Simulation summary

1. CaTaIr2 (P4/mmm): r²SCAN absorption of a small sphere in water (400 to 700 nm) 12 μm²/μm³, absorption of a small sphere in water (700 to 1350 nm) 4.7 μm²/μm³
2. tungsten vanadium nitride (W₄VN₅) (P6̄m2): PBEsol+DMFT largest lasting moment of a d shell in the paramagnet 0.105 μB, largest instantaneous moment of a d shell 1.718 μB, mass enhancement of the quasiparticles 1.063